crystal  symmetry  method  remark  result
Li3PaSe4  P2/c  r2SCAN+rVV10  -  magnetic moment 0.00 μB/formula unit
Li₂YAgP₂  P3m1  r2SCAN+rVV10  -  net magnetic moment 0.00 μB/formula unit
AlAsSe₃  Cmc2₁  r2SCAN+rVV10  -  total spin moment per formula unit 0.00 μB
AlMoO₃  P2₁/m  r2SCAN  -  total spin moment per formula unit 0.00 μB
CaCo₂As₂  I4/mmm  revTPSS  the magnetic order is undecided  net magnetic moment 1.31 μB/formula unit
NaSrCd2GeBi  P-3m1  r2SCAN+rVV10  -  total magnetic moment per formula unit 0.00 μB
GdIr  P6₃/mmc  PBEsol  another spin order may be lower  magnetic moment 6.99 μB/formula unit
MnP₄O₁₂  C2/c  r2SCAN+U  -  total magnetic moment 0.00 μB/formula unit